Simulation summary

Task: estimate the PBEsol+DMFT result for the (110) face of rubidium sodium ruthenium fluoride (Rb₂NaRuF₆) [Fm3̄m] (slab thickness = 9.0 Å) (remark: doubtful: the result may have an error that comes from the set-up or the analysis).
Answer: quasiparticle mass enhancement 1.000